Simulation summary

Compound  Space group  System  Functional  Remark  Result
monoclinic CaCdSn$_2$Se$_4$  No. 10  V$_{\mathrm{Cd}}$  HSE  further charges may be stable  transition level above valence band (0/-1) 0.00 eV; transition level below conduction band (0/-1) 0.27 eV; transition level above valence band (-1/-2) 0.00 eV; transition level below conduction band (-1/-2) 0.27 eV
hexagonal zinc telluride  No. 186  I$_{\mathrm{Te}}$  r2SCAN+rVV10 with HSE06 band edges  -  transition level above valence band (+1/-1) 2.10 eV; transition level below conduction band (+1/-1) 0.25 eV
trigonal barium zincate (BaZnO$_2$)  No. 152  V$_{\mathrm{Zn}}$  r2SCAN with HSE06 band edges  further charges may be stable  transition level above valence band (+2/+1) 0.35 eV; transition level below conduction band (+2/+1) 3.58 eV; transition level above valence band (-1/-2) 1.41 eV; transition level below conduction band (-1/-2) 2.53 eV
monoclinic SrP$_3$  No. 12  Si$_{\mathrm{P}}$, site 4i at 0.42 0 0.13  r2SCAN with HSE06 band edges  -  transition level above valence band (0/-1) 0.04 eV; transition level below conduction band (0/-1) 0.93 eV
AsP  C2/m  Ge on P's site  HSE  further charges may be stable  transition level above valence band (+1/0) 0.05 eV; transition level below conduction band (+1/0) 0.22 eV
ZnInGaO4  Cmcm  Al on Zn's site  HSE  -  transition level above valence band (+1/0) 2.72 eV; transition level below conduction band (+1/0) 0.02 eV
beta-Si3N4  P63/m  B on Si's site next to a vacancy of N  r²SCAN  -  transition level above valence band (+2/0) 0.50 eV
monoclinic ZnGeAsP  No. 9  V$_{\mathrm{P}}$  DD-RSH-CAM  further charges may be stable  transition level above valence band (+1/0) 0.53 eV; transition level below conduction band (+1/0) 1.16 eV; transition level above valence band (0/-1) 0.79 eV; transition level below conduction band (0/-1) 0.90 eV; transition level above valence band (-1/-3) 1.62 eV; transition level below conduction band (-1/-3) 0.07 eV
monoclinic LaY$_7$O$_{12}$  No. 15  La$_{\mathrm{i}}$  HSE  -  transition level above valence band (+3/+2) 4.43 eV; transition level below conduction band (+3/+2) 1.13 eV; transition level above valence band (+2/+1) 4.48 eV; transition level below conduction band (+2/+1) 1.09 eV; transition level above valence band (+1/0) 4.90 eV; transition level below conduction band (+1/0) 0.67 eV
B8 barium oxide  -  C$_{\mathrm{O}}$  r2SCAN with HSE06 band edges  -  transition level above valence band (0/-1) 2.78 eV; transition level below conduction band (0/-1) 1.03 eV
AgAlO2  Pna21  Ag vacancy  r2SCAN with HSE06 band edges  further charges may be stable  transition level above valence band (0/-1) 1.20 eV; transition level below conduction band (0/-1) 1.19 eV
rhombohedral CdPdF$_6$  No. 148  Y$_{\mathrm{Cd}}$  DD-RSH-CAM  further charges may be stable  transition level above valence band (+1/0) 4.87 eV; transition level below conduction band (+1/0) 2.40 eV
monoclinic La$_4$Al$_2$O$_9$  No. 14  V$_{\mathrm{Al}}$, site 4e at 0.15 0.19 0.62  HSE  -  transition level above valence band (+3/+2) 0.76 eV; transition level below conduction band (+3/+2) 4.96 eV; transition level above valence band (+2/+1) 1.38 eV; transition level below conduction band (+2/+1) 4.33 eV; transition level above valence band (+1/0) 1.76 eV; transition level below conduction band (+1/0) 3.96 eV
K2NiF4-type Ba$_2$ZrS$_4$  -  Nb$_{\mathrm{Zr}}$  r2SCAN+rVV10 with HSE06 band edges  further charges may be stable; The perfect crystal gains by a distortion that a defect or a carrier set off in another calculation, so it is probably unstable at 0 K, and these numbers are for the undistorted form  transition level above valence band (+1/0) 0.98 eV; transition level below conduction band (+1/0) 0.37 eV
Mg2SiO4  Fd-3m  O vacancy  HSE  -  transition level above valence band (+2/+1) 3.10 eV; transition level below conduction band (+2/+1) 3.88 eV; transition level above valence band (+1/0) 3.46 eV; transition level below conduction band (+1/0) 3.52 eV; transition level above valence band (0/-1) 6.76 eV; transition level below conduction band (0/-1) 0.22 eV
rhombohedral RhGeTe$_3$  No. 148  F$_{\mathrm{Te}}$  r2SCAN+rVV10 with HSE06 band edges  further charges may be stable  transition level above valence band (+1/-1) 0.31 eV; transition level below conduction band (+1/-1) 0.29 eV